With r2SCAN meta-GGA, we obtain for Y2Zr2Cu2O (space group I4/mmm) a magnetic moment of 0.00 μ_B/atom.

With r2SCAN+U, we obtain for iron vanadate (FeVO4) (space group P-421m) a magnetic moment of 0.00 μ_B/atom.

With r2SCAN+rVV10, we obtain for GaAlS3 (space group R3m) a magnetic moment of 0.00 μ_B/atom.

Calculations on AgCdSb2Se3S2 (space group R3m) with r2SCAN+rVV10 yield a magnetic moment of 0.00 μ_B/atom.

With r2SCAN meta-GGA, we obtain for Ba3Pd6In5 (space group Immm) a magnetic moment of 0.00 μ_B/atom.

Calculations on LaMn5Si3 (space group Cmcm) with r2SCAN meta-GGA yield a magnetic moment of 0.00 μ_B/atom.

With HSE06 hybrid DFT, we obtain for MnIr3O8 (space group R-3m) a magnetic moment of 0.17 μ_B/atom.

With r2SCAN meta-GGA, we obtain for NaBeAs (space group P63/mmc) a magnetic moment of 0.00 μ_B/atom.

Calculations on Ta5VPdAu (space group Pm) (SL with (m, n) = (2, 2)) with r2SCAN meta-GGA yield a magnetic moment of 0.20 μ_B/atom.

With r2SCAN meta-GGA, we obtain for Mo15Se19 (space group R-3c) a magnetic moment of 0.00 μ_B/atom.

With r2SCAN+rVV10, we obtain for AcZnI (space group P-3m1) a magnetic moment of 0.00 μ_B/atom.

With r2SCAN meta-GGA, we obtain for Sr3GaO2 (space group Pnma) a magnetic moment of 0.00 μ_B/atom.

Calculations on ZnMn2CrO6 (space group R3) (+0.75% biaxial strain in the (0001) plane) with r2SCAN meta-GGA yield a magnetic moment of 0.40 μ_B/atom.

Calculations on MnO4 (space group P2/m) (spins alternating (010) planes) with rev-vdW-DF2 yield a magnetic moment of 0.00 μ_B/atom.

Calculations on Zr2Ni9Al (space group P4/mmm) with r2SCAN meta-GGA yield a magnetic moment of 0.04 μ_B/atom.

Calculations on A15 vanadium-gallium with DFT (PBEsol) yield a magnetic moment of 0.16 μ_B/atom.

Calculations on ordered In0.75Ga0.25Sb (space group P-43m) with r2SCAN+rVV10 yield a magnetic moment of 0.00 μ_B/atom.

With DFT (PBE), we obtain for Co2TiGa (space group Fm-3m) a magnetic moment of 0.25 μ_B/atom. Measurements on Co2TiGa (Fm-3m) find a saturation moment per atom of 0.205 μB (L2_1).

Calculations on Pd13S4 (space group P-42m) with r2SCAN meta-GGA yield a magnetic moment of 0.00 μ_B/atom.

With DFT (PBEsol), we obtain for Ti3Zn4Al5 (space group Pmmm) a magnetic moment of 0.00 μ_B/atom.

With B3LYP, we obtain for CuCd15Se16 (space group Im-3m) a magnetic moment of 0.00 μ_B/atom.

With SCAN, we obtain for BeTe (space group F-43m) a magnetic moment of 0.00 μ_B/atom.

With r2SCAN meta-GGA, we obtain for Y4Pt (space group I4/m) a magnetic moment of 0.00 μ_B/atom.

Calculations on Ti6Zn5Ga (space group Cmmm) with r2SCAN meta-GGA yield a magnetic moment of 0.01 μ_B/atom.

Calculations on Co3Pt (space group I4/mmm) (uniaxial strain ∥ [001]: -1.5%) with BEEF-vdW yield a magnetic moment of 1.38 μ_B/atom.

Calculations on beta-cobalt orthosilicate with r2SCAN+U yield a magnetic moment of 0.00 μ_B/atom.

Calculations on NiPd2Cu6 (space group C2/m) with r2SCAN meta-GGA yield a magnetic moment of 0.00 μ_B/atom.

Calculations on Na3WN3 (space group Cc) with r2SCAN meta-GGA yield a magnetic moment of 0.00 μ_B/atom.

With r2SCAN meta-GGA, we obtain for CaMnTa2N4 (space group Cmcm) a magnetic moment of 0.00 μ_B/atom.

Calculations on RbBiCuCl6 (space group C2) with r2SCAN+U+rVV10 yield a magnetic moment of 0.11 μ_B/atom.

Calculations on Li15PdTe8 (space group P42/mcm) with r2SCAN meta-GGA yield a magnetic moment of 0.00 μ_B/atom.

With r2SCAN+U, we obtain for β-vanadyl sulfate a magnetic moment of 0.00 μ_B/atom.